Calculated properties

BaPbLa2Ga2O8 (space group P2/m)
functional: r2SCAN
cell volume V (Z = 2): 391.4 Å³

Ga3PAs2 (space group P3m1)
functional: r2SCAN
cell volume V (Z = 1): 131.3 Å³

Ti₂Al (space group I4/mcm)
functional: PET-MAD-S 1.6 (machine-learned potential)
cell volume V (Z = 4): 203.8 Å³

TiRu₂Ta (space group P4/mmm)
functional: PBE
cell volume V (4 atoms): 61.34 Å³

Ir₄Pt₄Cu₃Ni₃ (space group P1)
functional: r2SCAN
cell volume V: 186.1 Å³
number of formula units Z: 1
volume per atom: 13.29 Å³

Sc2In3AlN6 (space group Fmmm)
functional: PBE
cell volume V (Z = 8): 1142 Å³

NiSe (space group R3̄m)
functional: r2SCAN+D3(BJ)
cell volume V (hexagonal axes): 211.1 Å³
number of atoms in the cell: 12

ordered CdGeP₁.₅As₀.₅ (space group C2)
functional: WC
cell volume V (16 atoms): 365.7 Å³
volume per atom: 22.85 Å³